{"compound": "I4₁/amd HfSiO₄ (101)/Im3̄m Nb (110) interface", "method": "r2SCAN+rVV10", "remark": "an idealized interface; this method failed its lab check", "clamped-ion inverse interface capacitance [m²/F]": -0.6, "ΔEOT (frozen ions) [Å]": -0.2}
{"compound": "Pnma LaYO₃ (100)/Pm3̄m RuAl (110) interface", "method": "r2SCAN+rVV10", "remark": "an idealized interface; this method failed its lab check", "clamped-ion inverse interface capacitance [m²/F]": -1.3, "ΔEOT (frozen ions) [Å]": -0.4}